Calculated properties

| Formula | Symmetry | System | Theory | Remark | Result |
|---|---|---|---|---|---|
| bixbyite indium oxide | Ia-3 | zinc substitutional on indium (Zn(In)) | DFT-HSE06 | the host may rearrange around Zn_In(+1) | net spin magnetic moment m_s at defect charge +1 2 μ_B |
| MgPbF6 | R-3 | - | HLE17 | - | theoretical direct band gap 2.883 eV |
| CuAu2TaTe4 | P3_1 | - | DFT-r2SCAN | - | ρ 8.12 g/cm³; energy above the convex hull of competing phases -1 meV per atom; cohesion energy 3.75 eV per atom |
| Ga2SSe2 | Imm2 | - | DFT-HSE06 | doubtful | harmonic average of the effective mass of holes over crystal directions 1.100 m₀ |
| Mg17Zn11Al | Cm | - | DFT-r2SCAN | - | V_zz(Al) -0.36 ×10²¹ V/m²; EFG asymmetry parameter η at the Al site 0.23; absolute value of the nuclear quadrupole coupling constant of aluminum 1.27 MHz; highest NQR transition frequency for Al 0.378 MHz |
| Ca3Pt4Sn4 | I-43m | - | DFT-r2SCAN | - | colour parameter L* 76; a* value 2; CIELAB b* 3; chroma in the CIE L*a*b* colour space 4 |
| BaSr4Pd | C2/m | - | DFT-r2SCAN | - | volume per atom 49.0 Å^3/atom |
| Ga4Al5 | Cmmm | - | DFT-r2SCAN | metallic, and in good metals electrons carry most of the heat | ratio of bulk modulus to shear modulus 3.48; v_l 4.75 km/s; shear-wave speed c_s 2.17 km/s; mean sound velocity v_m 2.44 km/s; Debye temperature 283 K; glass limit of κ_lat 0.77 W/(m·K) |
| Fe2Pd8Ge | C2/m | - | DFT-r2SCAN | - | occupation n_4p per Ge atom 2.7; DOS-weighted average of E − E_F over occupied Ge 4p states -4.21 eV |
| CrSbS3 | P21/m | - | r2SCAN+rVV10 | - | stiffness matrix element C11 99.9 GPa; stiffness matrix element C12 31.6 GPa; stiffness matrix element C13 17.5 GPa; stiffness matrix element C22 121 GPa; stiffness matrix element C23 18.0 GPa; stiffness matrix element C33 40.5 GPa |
| rock-salt lead sulfide | - | chlorine substitutional on sulfur (Cl(S)), in the growth that favours it most | r2SCAN+rVV10 with HSE06 band edges | further charges may be stable | E_f(q = +1, E_F = E_VBM) -0.37 eV; E_f(q = 0, E_F = E_VBM) 0.44 eV |
| Pd2Au8InSn | P-1 | -1.5% biaxial strain in the (001) plane | DFT-r2SCAN | - | volume per atom 17.6 Å^3/atom |